According to r2SCAN+rVV10, C10H8Cl2N2OSV in P-1 has an energy above the convex hull of 263 meV per atom, an atomization energy per atom of 5.06 eV atom⁻¹ and a density of 1.79 g cm⁻³. At the r2SCAN level, K6TcF12 in P-1 shows an energy above the convex hull of 77 meV per atom, an atomization energy per atom of 3.77 eV atom⁻¹ and a density of 2.62 g cm⁻³. According to r2SCAN, neodymium oxytungstate in C2/c (remark: 4f levels left out) has an energy above the convex hull of 0.0 meV per atom, a density of 7.48 g cm⁻³ and a formation energy per atom including spin-orbit coupling of -3.207 eV atom⁻¹. Experimentally, it has a density of 7.55 g/cm³ (monoclinic, scheelite-related, single crystal, X-ray density, X-ray diffraction) and a formation enthalpy of -2831 kJ/mol. According to r2SCAN+U, Li3Cr3TiO8 in R-3m has an energy above the convex hull of 45 meV per atom and a density of 4.10 g cm⁻³. At the r2SCAN level, Ti2RhIrAs2 in Pm shows an energy above the convex hull of 0.0 meV per atom, an atomization energy per atom of 5.60 eV atom⁻¹, a density of 8.84 g cm⁻³ and a formation energy per atom including spin-orbit coupling of -0.984 eV atom⁻¹. According to r2SCAN+U+rVV10, FeAuBr4 in P-42c has an energy above the convex hull of 130 meV per atom, a density of 5.22 g cm⁻³ and a formation energy per atom including spin-orbit coupling of -0.352 eV atom⁻¹. At the r2SCAN+rVV10 level, ScAlCl6 in C2 shows an energy above the convex hull of 12 meV per atom, an atomization energy per atom of 4.15 eV atom⁻¹ and a density of 2.47 g cm⁻³. According to r2SCAN+U, wolframite-type nickel(II) molybdate has an energy above the convex hull of 0.0 meV per atom and a density of 5.69 g cm⁻³. At the r2SCAN level, Hf2Fe2RhIrAl2 in P-4m2 shows an energy above the convex hull of 79 meV per atom, an atomization energy per atom of 5.92 eV atom⁻¹, a density of 11.77 g cm⁻³ and a formation energy per atom including spin-orbit coupling of -0.694 eV atom⁻¹. At the r2SCAN+U level, CrSnIrO6 in P42nm shows an energy above the convex hull of 43 meV per atom, a density of 7.76 g cm⁻³ and a formation energy per atom including spin-orbit coupling of -1.684 eV atom⁻¹. According to r2SCAN, IrSiS in P21/c has an energy above the convex hull of 0.0 meV per atom, an atomization energy per atom of 5.64 eV atom⁻¹, a density of 8.76 g cm⁻³ and a formation energy per atom including spin-orbit coupling of -0.705 eV atom⁻¹. According to r2SCAN+rVV10, CaCeAs2 in R-3m has an energy above the convex hull of 0.0 meV per atom, an atomization energy per atom of 4.68 eV atom⁻¹ and a density of 5.22 g cm⁻³. According to r2SCAN, Ba3CaRuO6 in R-3c has an energy above the convex hull of 0.0 meV per atom, an atomization energy per atom of 5.45 eV atom⁻¹ and a density of 6.05 g cm⁻³. According to r2SCAN, CaCoB14 in Imma has an energy above the convex hull of 76 meV per atom, an atomization energy per atom of 6.01 eV atom⁻¹ and a density of 3.28 g cm⁻³. At the r2SCAN level, Li4MgN3H3 in Imm2 shows an energy above the convex hull of 0.0 meV per atom, an atomization energy per atom of 3.33 eV atom⁻¹ and a density of 1.77 g cm⁻³. According to r2SCAN, KSF5 in Pnma has an energy above the convex hull of 0.0 meV per atom, an atomization energy per atom of 3.30 eV atom⁻¹ and a density of 2.64 g cm⁻³.